{"compound": "Na4Ti5O12", "space_group": "C2/m", "system": "valence-band holes", "method": "HSE06 + SOC", "maximum PF/τ at 300 K [×10¹⁰ W/(m K² s)]": 11}
{"compound": "ZrTa3Ge2", "space_group": "I4mm", "method": "r²SCAN+SOC", "average DOS within approximately ±0.2 eV of the Fermi level [states/eV per atom]": 0.322}
{"compound": "La2PdCu4Ge3", "space_group": "P-4m2", "method": "DFT-r2SCAN", "abs(C_Q) for Pd [MHz]": 161, "highest pure quadrupole resonance frequency of palladium [MHz]": 48.2}
{"compound": "C22H32N4O4", "space_group": "P-1", "method": "DFT-HSE06", "theoretical direct band gap [eV]": 4.31, "theoretical band gap in the presence of spin-orbit coupling [eV]": 4.31}